Simulation summary

PBEsol gives chalcopyrite cadmium silicon phosphide (+0.5% uniaxial strain parallel to [100]) a lowest q = 0 optical phonon frequency ν_opt (minus sign if imaginary) of 64.02 cm^-1.
r²SCAN gives Y3LuB4 (space group Cm) (-1.6% biaxial strain in the (001) plane) a lowest q = 0 optical phonon frequency ν_opt (minus sign if imaginary) of 111.0 cm^-1.
PET-MAD-S 1.6 (machine-learned potential) gives InPbI2Br (space group Cm) a lowest q = 0 optical phonon frequency ν_opt (minus sign if imaginary) of 13.77 cm^-1.
r²SCAN predicts that SrAg2Se2 (space group P-3m1) has a lowest q = 0 optical phonon frequency ν_opt (minus sign if imaginary) of 50.67 cm^-1.
r²SCAN gives Pd7In (space group I4/mmm) (+1% uniaxial strain parallel to [100]) a lowest q = 0 optical phonon frequency ν_opt (minus sign if imaginary) of 92.51 cm^-1.
optPBE-vdW predicts that stannane (SnH4) (space group C2/c) (pressure: 1 GPa) has a lowest q = 0 optical phonon frequency ν_opt (minus sign if imaginary) of 36.18 cm^-1.
PET-OMat-S (machine-learned potential) predicts that KNaBaSn (space group F-43m) has a lowest q = 0 optical phonon frequency ν_opt (minus sign if imaginary) of 78.54 cm^-1.
r²SCAN gives RbK2InCl4 (space group P2/m) a lowest q = 0 optical phonon frequency ν_opt (minus sign if imaginary) of 23.63 cm^-1.
PBEsol gives Al2NP (space group Pmn21) a lowest q = 0 optical phonon frequency ν_opt (minus sign if imaginary) of 83.39 cm^-1.
PBEsol gives Ti5VCN5 (space group P3m1) a lowest q = 0 optical phonon frequency ν_opt (minus sign if imaginary) of 130.6 cm^-1.
r²SCAN predicts that Ba2ZrGeO6 (space group Fm-3m) (remark: doubtful: two programs disagree under PBEsol) has a lowest q = 0 optical phonon frequency ν_opt (minus sign if imaginary) of 131.9 cm^-1.
HSE06 predicts that BaAg2Sn2 (space group I4/mmm) (biaxially strained by +1.5% in the (100) plane) has a lowest q = 0 optical phonon frequency ν_opt (minus sign if imaginary) of 23.93 cm^-1.
BEEF-vdW gives Y3SiC (space group Pm-3m) a lowest q = 0 optical phonon frequency ν_opt (minus sign if imaginary) of 122.9 cm^-1.
r²SCAN predicts that TiTaSb (space group I4/mmm) (+5.4% [001]/[110] shear strain) has a lowest q = 0 optical phonon frequency ν_opt (minus sign if imaginary) of 97.99 cm^-1.
HSE06 gives SnGe2O6 (space group Ima2) (using the SnSi2O6 cell parameters) a lowest q = 0 optical phonon frequency ν_opt (minus sign if imaginary) of -109.6 cm^-1.
WC predicts that Mg4LaAg (space group P4/mmm) has a lowest q = 0 optical phonon frequency ν_opt (minus sign if imaginary) of 67.03 cm^-1.
r²SCAN predicts that CsAgCl2 (space group P4/nmm) has a lowest q = 0 optical phonon frequency ν_opt (minus sign if imaginary) of 29.36 cm^-1, a mean high-frequency relative permittivity of 2.982, a directionally averaged long-wavelength refractive index of 1.727 and a Δn (ne − no) of -0.033.
PET-OMat-S (machine-learned potential) gives Ti2CuAl9 (space group P-3m1) a lowest q = 0 optical phonon frequency ν_opt (minus sign if imaginary) of -68.87 cm^-1.
PBEsol gives LaAg2Ga2 (space group I4/mmm) a lowest q = 0 optical phonon frequency ν_opt (minus sign if imaginary) of 49.82 cm^-1.
HSE06 gives CuZnBi (space group F-43m) a lowest q = 0 optical phonon frequency ν_opt (minus sign if imaginary) of 86.02 cm^-1.
MACE-MPA-0 (machine-learned potential) predicts that KLaTi2O6 (space group Imm2) has a lowest q = 0 optical phonon frequency ν_opt (minus sign if imaginary) of -93.41 cm^-1.
PET-OMAD-S (machine-learned potential) predicts that NbNi2 (space group P6/mmm) (pressure: 12 GPa) has a lowest q = 0 optical phonon frequency ν_opt (minus sign if imaginary) of 115.0 cm^-1.
PBEsol gives Co2Pt3 (space group C2/m) a lowest q = 0 optical phonon frequency ν_opt (minus sign if imaginary) of 118.0 cm^-1.
rVV10 gives AsP3O4F4 (space group P1) a lowest q = 0 optical phonon frequency ν_opt (minus sign if imaginary) of 57.85 cm^-1.